Calculated properties

PET-OMat-S (machine-learned potential) predicts that yttrium titanium fluoride (YTiF6) (space group Fm-3m) has a unit cell volume (Z = 4) of 580.6 Å³.